First-principles data

rhombohedral YAsO3 (space group R3m)
functional: r²SCAN
electron effective mass in the ab plane: 0.91 m_0
c-axis electron effective mass: 0.97 m_0